Computed values

Task: estimate the r²SCAN+rVV10 result for Cs₂MnTaS₄ in Fddd, No. 70.
Answer: formation energy from the elements -1.34 eV/atom

Task: estimate the DFT-PBEsol result for Ta₂Ni₄Al₅Ge in I4/mmm, No. 139.
Answer: formation energy from the elements -0.46 eV/atom

Task: estimate the SOGGA result for HfZr₃Ti₃In in P3m1, No. 156.
Answer: formation energy from the elements -0.04 eV/atom

Q: What does r²SCAN+rVV10 give for La₄O₄(O₂)₃ in C2/m, No. 12 (nonmagnetic calculation)?
A: The formation energy from the elements is -2.67 eV/atom.

Q: What does DFT (r2SCAN) give for La₄In₃Ga in P4/mmm, No. 123?
A: The formation energy from the elements is -0.63 eV/atom.

Q: What does DFT (r2SCAN) give for Os₃AlSi₂ in P4/mmm, No. 123?
A: The formation energy from the elements is -0.43 eV/atom.

Q: What does PET-OMAD-S (machine-learned potential) give for Sr₄PbS₅ in I4/mmm, No. 139?
A: The formation energy from the elements is -1.88 eV/atom.

Task: estimate the DFT-PBEsol result for Y₃S₂ in R3̄m, No. 166.
Answer: formation energy from the elements -1.71 eV/atom

Task: estimate the DFT-PBEsol result for Sm₂Au₂In in Cmmm, No. 65.
Answer: formation energy from the elements -0.72 eV/atom

Task: estimate the revTPSS result for Ag₅Zn₄Al in P4/mmm, No. 123.
Answer: formation energy from the elements -0.07 eV/atom

Task: estimate the DFT (r2SCAN) result for Zr₆Tc₅Au in Immm, No. 71.
Answer: formation energy from the elements -0.48 eV/atom

Task: estimate the DFT (r2SCAN) result for AgZn₄In in F4̄3m, No. 216.
Answer: formation energy from the elements 0.04 eV/atom

Task: estimate the MACE-MPA-0 (machine-learned potential) result for CeAuSi in P6₃mc, No. 186.
Answer: formation energy from the elements -0.74 eV/atom

Task: estimate the DFT (LDA) result for lanthanum tungsten nitride in Cmcm, No. 63.
Answer: formation energy from the elements -1.23 eV/atom

Q: What does SevenNet-l3i5 (machine-learned potential) give for Zr₂TiCu₃ in P4/mmm, No. 123?
A: The formation energy from the elements is -0.10 eV/atom.

Q: What does DFT (r2SCAN) give for HfZnSi in Pnma?
A: The formation energy from the elements is -0.51 eV/atom.

Task: estimate the r²SCAN+rVV10 result for K₃Tm₃NpS₈ in R3̄m, No. 166.
Answer: formation energy from the elements -2.13 eV/atom

Task: estimate the DFT-PBEsol result for FeCo₉Ni₂ in P3m1, No. 156.
Answer: formation energy from the elements 0.01 eV/atom

Q: What does DFT (r2SCAN) give for TbPtSn in P6̄2m, No. 189?
A: The formation energy from the elements is -1.20 eV/atom.

Q: What does DFT (r2SCAN) give for LaYRu₂Zn in Imm2, No. 44?
A: The formation energy from the elements is -0.30 eV/atom.

Q: What does DFT-PBEsol give for Ba₅SrLa₂In₈ in I4/mmm, No. 139?
A: The formation energy from the elements is -0.45 eV/atom.

Task: estimate the SevenNet-0+D3(BJ) (machine-learned potential) result for ZnSnN2 in R3m (started as Cm).
Answer: formation energy from the elements -0.01 eV/atom

Task: estimate the DFT (r2SCAN) result for Ra2LaTaO6 in C2/m.
Answer: formation energy from the elements -3.32 eV/atom

Task: estimate the DFT (r2SCAN) result for Bi₃(TeO₆)(BO₃) in P6₃, No. 173.
Answer: formation energy from the elements -1.55 eV/atom

Q: What does hybrid DFT (HSE06) give for NiPdZn2As2 in P-4m2?
A: The formation energy from the elements is -0.36 eV/atom.

Task: estimate the r²SCAN+rVV10 result for NbCo₃P₂ in Pmmn, No. 59.
Answer: formation energy from the elements -0.71 eV/atom

Q: What does DFT (r2SCAN) give for ZrNbNi₆ in P6̄m2, No. 187?
A: The formation energy from the elements is -0.35 eV/atom.

Q: What does DFT (r2SCAN) give for silver aluminum oxide in R3m, No. 160?
A: The formation energy from the elements is -2.10 eV/atom.

Task: estimate the PET-OMAD-S (machine-learned potential) result for MoRuAu in I4mm.
Answer: formation energy from the elements 0.22 eV/atom

Q: What does r²SCAN+rVV10 give for indium(III) arsenide in P4₂/mnm, No. 136?
A: The formation energy from the elements is -0.28 eV/atom.
As measured, InAs (F-43m) has a formation enthalpy of -58.6 kJ/mol, or -0.304 eV/atom (298 K).

Q: What does r²SCAN+rVV10 give for LiReO₂F₄ in P4̄2₁m, No. 113?
A: The formation energy from the elements is -2.45 eV/atom.

Q: What does DFT (r2SCAN) give for HfTi₃Bi₃ in R3̄, No. 148?
A: The formation energy from the elements is -0.19 eV/atom.